Computed values

Formula & Space group & Functional & Result \\
\hline
monoclinic lithium yttrium double tungstate & #13 & DFT-r2SCAN & average atomic basin volume of lithium from Bader analysis 3.4 Å³; average atomic basin volume of yttrium from Bader analysis 12.4 Å³; average atomic basin volume of tungsten from Bader analysis 9.0 Å³; average atomic basin volume of oxygen from Bader analysis 14.0 Å³ \\
CsGd2F7 & Cmmm & DFT-r2SCAN & average atomic basin volume of cesium from Bader analysis 36.4 Å³; average atomic basin volume of gadolinium from Bader analysis 14.2 Å³; average atomic basin volume of fluorine from Bader analysis 16.8 Å³ \\
rhombohedral Cs₃K₃CdCl₈ & #166 & r2SCAN+rVV10 & average atomic basin volume of cesium from Bader analysis 38.0 Å³; average atomic basin volume of potassium from Bader analysis 21.5 Å³; average atomic basin volume of cadmium from Bader analysis 16.4 Å³; average atomic basin volume of chlorine from Bader analysis 35.8 Å³ \\
triclinic lutetium orthothiophosphate & #2 & r2SCAN+rVV10 & average atomic basin volume of lutetium from Bader analysis 13.9 Å³; average atomic basin volume of phosphorus from Bader analysis 9.9 Å³; average atomic basin volume of sulfur from Bader analysis 28.4 Å³ \\
orthorhombic BaCaCuSb₂ & #36 & r2SCAN+rVV10 & average atomic basin volume of barium from Bader analysis 30.8 Å³; average atomic basin volume of calcium from Bader analysis 14.1 Å³; average atomic basin volume of copper from Bader analysis 18.6 Å³; average atomic basin volume of antimony from Bader analysis 43.2 Å³ \\
rhombohedral Li₄Dy₃BiS₈ & #166 & DFT-r2SCAN & average atomic basin volume of lithium from Bader analysis 4.0 Å³; average atomic basin volume of dysprosium from Bader analysis 15.4 Å³; average atomic basin volume of bismuth from Bader analysis 20.5 Å³; average atomic basin volume of sulfur from Bader analysis 31.0 Å³ \\
olivine-type Cd2GeO4 & Pnma & DFT-r2SCAN & average atomic basin volume of cadmium from Bader analysis 15.0 Å³; average atomic basin volume of germanium from Bader analysis 8.3 Å³; average atomic basin volume of oxygen from Bader analysis 14.5 Å³ \\
orthorhombic LiSrSb & #62 & r2SCAN+rVV10 & average atomic basin volume of lithium from Bader analysis 4.1 Å³; average atomic basin volume of strontium from Bader analysis 21.2 Å³; average atomic basin volume of antimony from Bader analysis 56.2 Å³ \\
orthorhombic CoWTeO₆ & #18 & r2SCAN+U+rVV10 & average atomic basin volume of cobalt from Bader analysis 9.6 Å³; average atomic basin volume of tungsten from Bader analysis 10.3 Å³; average atomic basin volume of tellurium from Bader analysis 15.0 Å³; average atomic basin volume of oxygen from Bader analysis 13.4 Å³ \\
orthorhombic Rb₂NiMnS₄ & #70 & r2SCAN+rVV10 & average atomic basin volume of rubidium from Bader analysis 27.5 Å³; average atomic basin volume of nickel from Bader analysis 12.1 Å³; average atomic basin volume of manganese from Bader analysis 10.9 Å³; average atomic basin volume of sulfur from Bader analysis 31.4 Å³ \\
tetragonal VSeI & #119 & r2SCAN+rVV10 & average atomic basin volume of vanadium from Bader analysis 11.1 Å³; average atomic basin volume of selenium from Bader analysis 30.6 Å³; average atomic basin volume of iodine from Bader analysis 36.3 Å³ \\
hexagonal Ti₆GaSb₂ & #189 & DFT-r2SCAN & average atomic basin volume of titanium from Bader analysis 13.1 Å³; average atomic basin volume of gallium from Bader analysis 23.2 Å³; average atomic basin volume of antimony from Bader analysis 30.3 Å³ \\